First-principles data

r²SCAN run on ErNiSn intermetallic (Pnma) (remark: 4f levels left out) finished: energy above hull = 0.0 meV/atom, states at Fermi level = 0.50 per eV per atom, unenhanced Sommerfeld coefficient = 3.54 mJ/(mol K²), density = 9.70 g/cm³, formation energy with spin-orbit coupling = -0.709 eV/atom
r²SCAN run on CsMnO4 (Pnma) finished: vibrational entropy (50 K) = 38.4 J/(mol K), vibrational entropy (100 K) = 81.0 J/(mol K), vibrational entropy (200 K) = 138.0 J/(mol K), vibrational entropy (298 K) = 179.4 J/(mol K), vibrational entropy (600 K) = 265.8 J/(mol K), vibrational entropy (1000 K) = 337.2 J/(mol K)
r²SCAN run on Ca3Au3In intermetallic (Pnma) finished: energy above hull = 0.0 meV/atom, cohesive energy = 3.52 eV/atom, states at Fermi level = 0.43 per eV per atom, unenhanced Sommerfeld coefficient = 7.14 mJ/(mol K²), density = 8.03 g/cm³, formation energy with spin-orbit coupling = -0.830 eV/atom
PBEsol+DMFT run on Fe3Ga (Cmcm) finished: electronic heat capacity coefficient γ = 90.80 mJ/(mol K²)
r²SCAN run on LaSc2Ag2 (P4/mbm) finished: energy above hull = 88 meV/atom, cohesive energy = 3.68 eV/atom, states at Fermi level = 0.65 per eV per atom, unenhanced Sommerfeld coefficient = 7.65 mJ/(mol K²), density = 6.49 g/cm³
PBEsol+DMFT run on Ba2Mn2Rh2As3P (C2) finished: electronic heat capacity coefficient γ = 28.04 mJ/(mol K²)
r2SCAN+rVV10 run on C12H8FeN10 (C2/m) finished: isochoric heat capacity (50 K) = 71 J/(mol K), isochoric heat capacity (100 K) = 140 J/(mol K), isochoric heat capacity (200 K) = 251 J/(mol K), isochoric heat capacity (298 K) = 338 J/(mol K), isochoric heat capacity (600 K) = 521 J/(mol K), isochoric heat capacity (1000 K) = 629 J/(mol K)
a learned potential, harmonic, on a structure that the potential relaxed and DFT didn't run on BaLuO2H (P3_1) finished: ratio of the lowest phonon gap's upper edge to its lower (1 if there is no gap) by a learned potential = 1.22, zero-point energy by a learned potential = 68.7 meV per atom, vibrational entropy at 298 K by a learned potential = 127.5 J/(mol K)
PBEsol+DMFT run on TiCoNiZn (I-4m2) finished: electronic heat capacity coefficient γ = 7.096 mJ/(mol K²)
r²SCAN run on Zn2(AsO4)(OH) (Pnnm) finished: isochoric heat capacity (50 K) = 28.8 J/(mol K), isochoric heat capacity (100 K) = 71.1 J/(mol K), isochoric heat capacity (200 K) = 126.0 J/(mol K), isochoric heat capacity (298 K) = 157.5 J/(mol K), isochoric heat capacity (600 K) = 196.2 J/(mol K), isochoric heat capacity (1000 K) = 209.7 J/(mol K)
r²SCAN run on titanium iridium sulfide Ti4IrS8 (C2/m) finished: energy above hull = 8 meV/atom, cohesive energy = 5.19 eV/atom, states at Fermi level = 0.48 per eV per atom, unenhanced Sommerfeld coefficient = 14.6 mJ/(mol K²), density = 4.64 g/cm³, formation energy with spin-orbit coupling = -1.381 eV/atom
PBEsol+DMFT run on V2Mo5 intermetallic (C2/m) finished: electronic heat capacity coefficient γ = 10.689 mJ/(mol K²)